| Compound | Space group | System | Functional | Remark | Result |
|---|---|---|---|---|---|
| TaNi2Si2 | I4/mmm | - | PBEsol | - | bulk modulus 218 GPa |
| SrPd2Ga5 | Immm | lanthanum substituting for strontium (La_Sr), 1 in 4 | rMS-RPBEl | - | density of states within about 0.4 eV of the Fermi level 0.305 states/eV per atom |
| Zr3IrS | Cmcm | - | r2SCAN | - | elastic constant (C44) 68.7 GPa; elastic constant (C55) 73.2 GPa; elastic constant (C66) 83.3 GPa |
| TiRuPtAl | P4mm | (110) surface, 6.6 Å film | r2SCAN | - | surface energy 1.74 J/m2 |
| Pb2Ti3O8 | C2/m | lead-on-titanium antisite defect (Pb_Ti), site 4h at 0 0.26 0.5 | r2SCAN+rVV10 with HSE06 band edges | further charges may be stable | transition level above valence band (0/-2) 1.16 eV; transition level below conduction band (0/-2) 1.66 eV |
| NiAu3 | P4/mmm | -3% biaxial strain in the (001) plane | PBEsol | without LO-TO splitting | highest zone-center phonon frequency 225 cm-1 |
| Rb2KWS4 | I-4 | - | HSE06 | - | sizes of the largest moments within atomic spheres (W) 0.47 μB |
| TaNbO5 | Pnma | - | r2SCAN | - | elastic constant (C11) 170 GPa; elastic constant (C12) 78.2 GPa; elastic constant (C13) 78.3 GPa; elastic constant (C22) 188 GPa; elastic constant (C23) 88.1 GPa; elastic constant (C33) 142 GPa |
| amorphous (Al2O3)0.418(TiO2)0.44(SiO2)0.142 | - | - | r2SCAN+rVV10 | a learned potential made the glass | density 3.303 g/cm³; Young's modulus 132.711 GPa; mean coordination of the cations 4.812; mean bond length 1.840 Å; formation energy -3.203 eV/atom |
| Na4Bi3MnSe8 | R-3m | - | r2SCAN+rVV10 | - | formation energy -0.86 eV/atom |
| V4Ru3Pt2 | C2/m | - | r2SCAN | - | computed band gap with spin-orbit coupling 0.00 eV |
| Mg3CrN4 | Pmn21 | - | DD-r2SCANH | - | excess of the least direct gap over the band gap by DD-r2SCANH 0.15 eV |